1. BaPdCuSb2 (P4/nmm): r2SCAN+SOC unit-cell volume (Z = 2) 241.6 Å³, volume per atom 24.16 Å³
2. Zn3NiS5 (P21): r2SCAN+rVV10 unit cell volume 1313 Å³, number of formula units Z 8
3. Cu2ZnO4 (I41/a): r2SCAN+U cell volume (28 atoms) 270.2 Å³
4. LiCaBO3 (lithium calcium borate) (Pbca): DFT (r2SCAN) volume of the unit cell (Z = 8) 493.4 Å³